Formula	Symmetry	System	Functional	Result
barium fluosilicate (BaSiF6)	Fm-3m	-	DFT-PBEsol	electron effective mass 0.61 m₀
O3-potassium chromium disulfide	-	double counting: following, kelvin: 600	r2SCAN+DMFT at 600 K	DMFT magnetic-ion character of the band-edge states (lesser of the two edge values, 0 if there is no gap or a broad band defines it) 67 %